α-SnO (P4/nmm) by LDA -> cell volume V 67.81 Å³, number of formula units Z 2, volume per atom 16.95 Å³
Pt2TiSc (Cm, no. 8) by r²SCAN -> conventional cell volume (Z = 6) 413.3 Å³
CrVCl4 (C2/c) by r²SCAN+U+rVV10 -> volume of the conventional unit cell 533.3 Å³, number of formula units Z 4, volume per atom 22.22 Å³
Li2ZnTe2 (Ibam) by r²SCAN+rVV10 -> unit cell volume 474.2 Å³, number of formula units Z 4
BiSnIn2Pd (P3m1, no. 156) by optB88-vdW -> unit-cell volume (Z = 1) 139.8 Å³, volume per atom 27.96 Å³
Ti4AlAg3 (I4/mmm) by PBEsol -> volume of the unit cell (Z = 2) 258.9 Å³, volume per atom 16.18 Å³
Sn3Zn4PbO12 (P1, no. 1) by r²SCAN+rVV10 -> unit-cell volume 227.8 Å³, number of atoms in the cell 20
TaSi3C4 (P3m1, no. 156) by PBE -> unit cell volume (8 atoms) 91.66 Å³, volume per atom 11.46 Å³
Hf5AuBi2 (Cmcm) by r²SCAN+rVV10 -> unit cell volume 700.5 Å³, number of atoms in the cell 32, volume per atom 21.89 Å³
NiPr2Sb2 (I-42d, no. 122) by r²SCAN+rVV10 -> unit cell volume 540.0 Å³, number of atoms in the cell 20
Ag2Te (P212121, no. 19) by PBE -> cell volume V 284.9 Å³, number of atoms in the cell 12
YCu (Pm-3m) by PBE -> volume of the conventional unit cell (Z = 1) 42.17 Å³